Computed values

Task: estimate the r2SCAN+rVV10 result for FrLiPbS2 [C2/m].
Answer: conduction-band effective mass 0.49 m_e

Task: estimate the r2SCAN meta-GGA result for the (15-1) facet of SnSi9 [Cc] (remark: may be polar).
Answer: surface energy per unit area 1.5 J m⁻²

Q: What does r2SCAN+rVV10 give for BaMg(CO3)2 [R-3c]?
A: The calculated density is 3.90 g/cm3, the energy relative to competing phases is 1 meV atom⁻¹ and the cohesive energy of the solid is 6.03 eV/atom.
In the lab, BaMg(CO3)2 (norsethite) shows a density of 3.838 g/cm³ (298 K, X-ray cell volume).

Q: What does LAK give for AgBr3 [R-3m]?
A: The volume is 33 Å³ per atom.